orthorhombic Pt3Ta2Se8 in Pbam, arsenic on the selenium site, 4g (0.03, 0.84, 0) by r2SCAN with HSE06 band edges => (+1/0) thermodynamic transition level above the valence band edge 0.23 eV, (+1/0) thermodynamic transition level below the conduction band edge 0.93 eV, (0/−1) thermodynamic transition level above the valence band edge 0.58 eV, (0/−1) thermodynamic transition level below the conduction band edge 0.58 eV
tetragonal ordered Cd0.2Zn0.8O in I-4m2, cadmium-on-zinc antisite, 4e Wyckoff site, (x, y, z) = (0, 0, 0.39) by DD-RSH-CAM (remark: further charges may be stable) => (+2/0) thermodynamic transition level above the valence band edge 0.01 eV, (+2/0) thermodynamic transition level below the conduction band edge 2.90 eV
beta-AlF3, germanium on the aluminum site, Wyckoff position 8d at (0.25, 0.25, 0) by r2SCAN with HSE06 band edges => (+1/0) thermodynamic transition level above the valence band edge 6.49 eV, (+1/0) thermodynamic transition level below the conduction band edge 3.77 eV, (0/−1) thermodynamic transition level above the valence band edge 6.50 eV, (0/−1) thermodynamic transition level below the conduction band edge 3.76 eV
tetragonal Zn2SiO4 in I-42d, missing silicon atom by HSE06 hybrid DFT (remark: further charges may be stable) => (+2/+1) thermodynamic transition level above the valence band edge 1.70 eV, (+2/+1) thermodynamic transition level below the conduction band edge 3.04 eV, (+1/0) thermodynamic transition level above the valence band edge 2.04 eV, (+1/0) thermodynamic transition level below the conduction band edge 2.69 eV, (0/−2) thermodynamic transition level above the valence band edge 2.69 eV, (0/−2) thermodynamic transition level below the conduction band edge 2.05 eV
orthorhombic ZnCaBaP2 in Cmc21, iron on the zinc site by HSE06 hybrid DFT => (+1/0) thermodynamic transition level above the valence band edge 0.17 eV, (+1/0) thermodynamic transition level below the conduction band edge 1.02 eV
monoclinic Y3ONS2 in C2/m, carbon on the oxygen site by r2SCAN with HSE06 band edges (remark: further charges may be stable) => (+4/+3) thermodynamic transition level above the valence band edge 1.13 eV, (+4/+3) thermodynamic transition level below the conduction band edge 2.11 eV, (+3/−1) thermodynamic transition level above the valence band edge 2.01 eV, (+3/−1) thermodynamic transition level below the conduction band edge 1.23 eV, (−1/−2) thermodynamic transition level above the valence band edge 2.64 eV, (−1/−2) thermodynamic transition level below the conduction band edge 0.60 eV
MgCdTe2 in R3m, Te vacancy, site 3a at 0 0 0.88 by DD-RSH-CAM => (+2/0) thermodynamic transition level above the valence band edge 1.47 eV, (+2/0) thermodynamic transition level below the conduction band edge 1.30 eV, (0/−1) thermodynamic transition level above the valence band edge 2.24 eV, (0/−1) thermodynamic transition level below the conduction band edge 0.53 eV, (−1/−2) thermodynamic transition level above the valence band edge 2.29 eV, (−1/−2) thermodynamic transition level below the conduction band edge 0.47 eV
cubic CoSrKH6 in F-43m, lanthanum on the strontium site by HSE06 hybrid DFT (remark: further charges may be stable) => (+1/0) thermodynamic transition level above the valence band edge 3.94 eV, (+1/0) thermodynamic transition level below the conduction band edge 0.44 eV
α-Ga4GeO8, hydrogen interstitial by DD-RSH-CAM => (+1/−1) thermodynamic transition level above the valence band edge 5.30 eV, (+1/−1) thermodynamic transition level below the conduction band edge 0.65 eV
chalcopyrite InAgSe2, missing indium atom by r2SCAN+rVV10 with HSE06 band edges => (+2/+1) thermodynamic transition level above the valence band edge 0.10 eV, (+2/+1) thermodynamic transition level below the conduction band edge 0.83 eV
cubic BAs in F-43m, carbon on the arsenic site complexed with an arsenic-on-boron antisite by r2SCAN meta-GGA (remark: As_B–C_As(0) can rearrange into a lower defect; As_B–C_As can rearrange into a lower defect) => (0/−1) thermodynamic transition level above the valence band edge 1.24 eV
monoclinic Y2OS2 in P21/c, nitrogen on the oxygen site by HSE06 hybrid DFT (remark: further charges may be stable) => (+3/+1) thermodynamic transition level above the valence band edge 0.36 eV, (+3/+1) thermodynamic transition level below the conduction band edge 3.22 eV, (+1/−1) thermodynamic transition level above the valence band edge 0.98 eV, (+1/−1) thermodynamic transition level below the conduction band edge 2.60 eV
MgCdSn2As4 in I-4, In on Cd's site by DD-RSH-CAM (remark: further charges may be stable) => (+1/0) thermodynamic transition level above the valence band edge 0.95 eV, (+1/0) thermodynamic transition level below the conduction band edge 0.00 eV
tetragonal ordered ZnSn0.5Si0.5P2 in I-4, missing zinc atom, multiplicity 2, Wyckoff letter c, fractional position 0, 0.5, 0.25 by HSE06 hybrid DFT (remark: further charges may be stable) => (+2/−1) thermodynamic transition level above the valence band edge 0.50 eV, (+2/−1) thermodynamic transition level below the conduction band edge 1.45 eV, (−1/−2) thermodynamic transition level above the valence band edge 0.66 eV, (−1/−2) thermodynamic transition level below the conduction band edge 1.29 eV
BaNbSbO6 in P-31c, W on Nb's site by HSE06 hybrid DFT => (+1/0) thermodynamic transition level above the valence band edge 3.21 eV, (+1/0) thermodynamic transition level below the conduction band edge 1.00 eV, (0/−1) thermodynamic transition level above the valence band edge 4.02 eV, (0/−1) thermodynamic transition level below the conduction band edge 0.19 eV
alpha-Al2O3, magnesium on the aluminum site complexed with chlorine on the oxygen site by r2SCAN meta-GGA => (+2/0) thermodynamic transition level above the valence band edge -0.08 eV